At the PBEsol+DMFT level, ScFe4As2 [P42/mnm] shows an electronic heat capacity coefficient γ of 51.478 mJ/(mol K²).

According to PBEsol+DMFT, Mo2IrNiSi2 [F-43m] has an electronic heat capacity coefficient γ of 25.968 mJ/(mol K²).